orthorhombic MgPt3O6 (Cmmm, No. 65), (021) surface plane
functional: r²SCAN
remark: on (021), O next to Pt, H to O and Pt
activation barrier Ea for H2O(ads) dissociation with the exchange-correlation functional employed: 0.04 eV
transition state energy ETS of H2O cleavage (this trial's XC functional): -1.10 eV